DFT results

HSE06 hybrid DFT run on trigonal AcCoIrO6 [P312] finished: largest sphere-integrated Ir moment magnitude = 1.18 μB, largest sphere-integrated O moment magnitude = 0.19 μB
HSE06 hybrid DFT run on orthorhombic NaZnCo2F8 [Cmmm] finished: largest sphere-integrated Co moment magnitude = 2.94 μB, largest sphere-integrated F moment magnitude = 0.13 μB
HSE06 hybrid DFT run on tetragonal Ti2CuBi3 [P-4m2] finished: largest sphere-integrated Ti moment magnitude = 0.57 μB
HSE06 hybrid DFT run on RbU(PO4)2 [P-3m1] finished: largest sphere-integrated U moment magnitude = 0.88 μB
HSE06 hybrid DFT run on orthorhombic MnCr2IrO8 [Cmmm] finished: largest sphere-integrated Mn moment magnitude = 2.71 μB, largest sphere-integrated Cr moment magnitude = 2.07 μB, largest sphere-integrated Ir moment magnitude = 0.73 μB, largest sphere-integrated O moment magnitude = 0.15 μB
HSE06 hybrid DFT run on monoclinic Li2Fe(CO3)2 [P21/c] finished: largest sphere-integrated Fe moment magnitude = 3.45 μB
HSE06 hybrid DFT run on monoclinic Ba5RhBr5 [C2/m] finished: largest sphere-integrated Rh moment magnitude = 0.26 μB
HSE06 hybrid DFT run on triclinic RbAg2CeCl8 [P-1] finished: largest sphere-integrated Ag moment magnitude = 0.16 μB
HSE06 hybrid DFT run on CaNiF4 [I4/mcm] finished: largest sphere-integrated Ni moment magnitude = 1.74 μB
HSE06 hybrid DFT run on tetragonal LiCeTiO4 [P4/nmm] finished: largest sphere-integrated Ce moment magnitude = 0.94 μB
HSE06 hybrid DFT run on rhombohedral Rb2GaVF6 [R-3m] finished: largest sphere-integrated V moment magnitude = 1.55 μB
HSE06 hybrid DFT run on monoclinic Na3NiGa2O6 [C2/m] finished: largest sphere-integrated Ni moment magnitude = 0.90 μB
HSE06 hybrid DFT run on orthorhombic AlVO3 [Pnma] finished: largest sphere-integrated V moment magnitude = 1.58 μB
HSE06 hybrid DFT run on monoclinic NiPdAlF6 [C2/c] finished: largest sphere-integrated Ni moment magnitude = 1.75 μB, largest sphere-integrated Pd moment magnitude = 0.83 μB
HSE06 hybrid DFT run on tetragonal Co4Ge5 [P-4c2] finished: largest sphere-integrated Co moment magnitude = 1.61 μB
HSE06 hybrid DFT run on BiCu3O2(SeO3)2Br [Pmmn] finished: largest sphere-integrated Cu moment magnitude = 0.75 μB, largest sphere-integrated O moment magnitude = 0.19 μB
HSE06 hybrid DFT run on monoclinic Co2AsP [P21/m] finished: largest sphere-integrated Co moment magnitude = 0.86 μB
HSE06 hybrid DFT run on orthorhombic Ba4FeTi2O10 [Cmce] finished: largest sphere-integrated Fe moment magnitude = 1.83 μB
HSE06 hybrid DFT run on tetragonal Rb2CuNiCl6 [I4/mmm] finished: largest sphere-integrated Ni moment magnitude = 1.65 μB, largest sphere-integrated Cu moment magnitude = 0.61 μB
HSE06 hybrid DFT run on triclinic CuAu2F8 [P-1] finished: largest sphere-integrated Cu moment magnitude = 0.82 μB
HSE06 hybrid DFT run on triclinic C4H14F4N2O2V [P-1] finished: largest sphere-integrated V moment magnitude = 0.73 μB
HSE06 hybrid DFT run on Co2RhBr8 [C2/m] finished: largest sphere-integrated Co moment magnitude = 2.62 μB, largest sphere-integrated Br moment magnitude = 0.17 μB
HSE06 hybrid DFT run on K2FeO3 [C2/c] finished: largest sphere-integrated Fe moment magnitude = 3.10 μB, largest sphere-integrated O moment magnitude = 0.25 μB
HSE06 hybrid DFT run on monoclinic MgNiGe2O6 [P21/c] finished: largest sphere-integrated Ni moment magnitude = 1.72 μB